DFT results

According to PBEsol, NiAs-type NbS has a volume of the conventional unit cell (4 atoms) of 60.50 Å³.
According to PET-OMat-S (machine-learned potential), YNi2GeSb (space group Fmm2) has a volume of the conventional unit cell of 358.3 Å³ and a number of formula units Z of 4.
According to r2SCAN, Mg2Hf2CuP4 (space group P-6m2) has a volume of the conventional unit cell of 158.4 Å³ and a number of formula units Z of 1.
At the rev-vdW-DF2 level, AlSe (space group Cm) shows a volume of the conventional unit cell (8 atoms) of 200.6 Å³.
According to SG4, CaPtIn2 (space group Cmcm) has a volume of the conventional unit cell (Z = 4) of 355.4 Å³.
At the HSE06+D3 level, CO2-III (space group Cmce) (remark: doubtful: two programs disagree under rVV10) shows a volume of the conventional unit cell of 181.9 Å³, a number of formula units Z of 4 and a volume per atom of 15.16 Å³.
At the r2SCAN+rVV10 level, CaAuAlF10 (space group P3) shows a volume of the conventional unit cell of 218.5 Å³ and a number of formula units Z of 1.
At the PBEsol level, SiGeO4 (space group P21) shows a volume of the conventional unit cell (12 atoms) of 187.3 Å³.
At the r2SCAN level, ScGa3N4 (space group Pmn21) shows a volume of the conventional unit cell of 917.6 Å³, a number of formula units Z of 10 and a volume per atom of 11.47 Å³.
At the r2SCAN level, Ag2MgSiS4 (space group I-42m) shows a volume of the conventional unit cell of 346.7 Å³ and a number of formula units Z of 2.
At the r2SCAN level, orthorhombic Cr2Mo3O12 (space group Pbcn) shows a volume of the conventional unit cell of 1087 Å³ and a number of formula units Z of 4.
At the PW91 level, Co2NiSi6 (space group Immm) shows a volume of the conventional unit cell of 236.1 Å³ and a number of atoms in the cell of 18.
At the r2SCAN level, RuAl7 (space group Pmmm) shows a volume of the conventional unit cell of 121.2 Å³ and a number of formula units Z of 1.
At the r2SCAN level, Mo6Fe7 mu phase shows a volume of the conventional unit cell (hexagonal axes, Z = 3) of 518.3 Å³.
According to MACE-MPA-0 (machine-learned potential), Co3CuAl3 (space group Cm) has a volume of the conventional unit cell (Z = 2) of 178.4 Å³ and a volume per atom of 12.74 Å³.
At the r2SCAN+rVV10 level, NiAu2As2 (space group P21/c) shows a volume of the conventional unit cell (10 atoms) of 180.0 Å³ and a volume per atom of 18.00 Å³.
According to HSE06, Pt5Ga (space group P-62m) has a volume of the conventional unit cell (6 atoms) of 90.41 Å³ and a volume per atom of 15.07 Å³.
At the HSE06+D3 level, ScSiTe3 (space group P-31m) shows a volume of the conventional unit cell (Z = 2) of 309.6 Å³.
At the r2SCAN level, AgSb3 (space group P4/mmm) shows a volume of the conventional unit cell (Z = 1) of 101.3 Å³ and a volume per atom of 25.32 Å³.
At the PBEsol level, Ba3TaNbTiO9 (space group P3m1) shows a volume of the conventional unit cell (15 atoms) of 198.3 Å³.
According to PET-OMat-S (machine-learned potential), VPd (space group P4/mmm) has a volume of the conventional unit cell of 28.35 Å³ and a number of atoms in the cell of 2.
According to PET-OMAD-S (machine-learned potential), InAl5As3P3 (space group P3m1) has a volume of the conventional unit cell of 268.9 Å³ and a number of atoms in the cell of 12.
According to PET-OMAD-S+D3(BJ) (machine-learned potential), AlSBr (space group R3m) has a volume of the conventional unit cell (hexagonal axes, Z = 3) of 208.9 Å³.
According to OFR2, CdPo (space group F-43m) has a volume of the conventional unit cell (Z = 4) of 297.9 Å³.